Computed values

When BaSrGaTaO6 in F-43m is calculated with PBE0, the total spin moment is 0.00 μB per formula unit.